Computed values

Cs2SrOsO6 in Fm-3m by DFT (PBE) → volume of the conventional unit cell (Z = 4) 694.8 Å³, volume per atom 17.37 Å³
FeSi-type RuGe by DFT (PBEsol) → cell volume 112.7 Å³, number of formula units Z 4
zinc-blende GaP by DFT (LDA) → unit cell volume (8 atoms) 160.5 Å³, volume per atom 20.07 Å³
BaAgAl6 in P4/mmm by DFT (r2SCAN) → unit cell volume 172.6 Å³, number of atoms in the cell 8, volume per atom 21.57 Å³
Ta2NbW3 in Cmmm by hybrid DFT (HSE06) → unit cell volume 200.6 Å³, number of atoms in the cell 12, volume per atom 16.72 Å³
NaNbV2O6 in C2/m by r2SCAN+U → volume of the conventional unit cell (Z = 4) 478.8 Å³
LiTaO3 in P4/mbm by rVV10 → volume of the unit cell 116.6 Å³, number of formula units Z 2, volume per atom 11.66 Å³
Tb7MnI12 in R-3 by DFT (r2SCAN) → cell volume V (hexagonal axes, Z = 3) 2290 Å³
BaMg3Te4 in P4/mmm by rev-vdW-DF2 → cell volume (8 atoms) 259.4 Å³
Cu3Au-type Pt3Pb by vdW-DF2 → cell volume (Z = 1) 80.38 Å³, volume per atom 20.10 Å³
PbMo6C3Ge4 in R3m by DFT (r2SCAN) → volume of the conventional unit cell (hexagonal axes) 652.9 Å³, number of formula units Z 3
PtPdNi2Si4 in Pm by DFT (PBEsol) → cell volume V (Z = 1) 106.8 Å³
Mn23C6 in Fm-3m by CHGNet 0.3.0 (machine-learned potential) → volume of the conventional unit cell 1133 Å³, number of atoms in the cell 116
MgLuPd4In2 in R-3m by MACE-MPA-0 (machine-learned potential) → unit-cell volume (hexagonal axes, Z = 3) 432.3 Å³
Li3SbO4 in P-43m by PBEsol+D3(BJ) → cell volume V (Z = 1) 152.3 Å³, volume per atom 19.03 Å³
KV(HPO4)(PO4) in Pc by r2SCAN+U → volume of the unit cell (26 atoms) 335.4 Å³, volume per atom 12.90 Å³
As2O5 in P2_12_12_1 by r2SCAN+D3 → unit cell volume (Z = 4) 338.8 Å³
In4SbP3 in Amm2 by r2SCAN+rVV10 → cell volume V 442.2 Å³, number of formula units Z 2
Hf5Zn3 in P4/mmm by MACE-MPA-0 (machine-learned potential) → cell volume V 154.3 Å³, number of atoms in the cell 8
Zr2RhP in Amm2 by DFT (r2SCAN) → unit cell volume 141.9 Å³, number of atoms in the cell 8, volume per atom 17.74 Å³
HfZrO4 in I4_1/a by revPBE → unit cell volume (24 atoms) 280.2 Å³
Hg4Zn2Se3Te3 in Pm by DFT (PBE) → conventional cell volume 378.3 Å³, number of atoms in the cell 12
Pb2HfTiO6 in P4/mmm by DFT (PBEsol) → unit-cell volume 130.0 Å³, number of formula units Z 1, volume per atom 13.00 Å³
MoWSi2C4 in P3m1 by DFT (PBEsol) → cell volume V 91.03 Å³, number of formula units Z 1, volume per atom 11.38 Å³
La6Cu2Ag in Immm by DFT (r2SCAN) → unit-cell volume (36 atoms) 1074 Å³
Li2Ti3Sb3 in P6_3/mcm by DFT (r2SCAN) → conventional cell volume (Z = 2) 305.0 Å³
Hf2Ti2C3 in C2/m by r2SCAN+rVV10 → unit cell volume 181.0 Å³, number of formula units Z 2
W2CoPt4Cu in P4/mmm by SevenNet-0 (machine-learned potential) → volume of the unit cell 118.0 Å³, number of atoms in the cell 8, volume per atom 14.75 Å³
Ba12Cr9Sb3O34 in R3 by r2SCAN+U → unit-cell volume (hexagonal axes) 2513 Å³, number of formula units Z 3
Cs4LiPu3O12 in Fmm2 by DFT (r2SCAN) → unit cell volume (Z = 4) 1394 Å³
Ta2W2Cu in I4/mmm by HISS → unit cell volume (Z = 2) 159.3 Å³
Fe2OF3 in Cm by r2SCAN+U → volume of the conventional unit cell (Z = 4) 280.1 Å³